Calculated properties

r²SCAN+U predicts that MgNiFeO4 in C2/m has a cell volume (28 atoms) of 291.2 Å³.
r2SCAN meta-GGA gives NaSr$_{2}$Si$_{3}$O$_{8}$(OH) in P$\bar{1}$ a cell volume of 421.1 Å³ and a number of atoms in the cell of 32.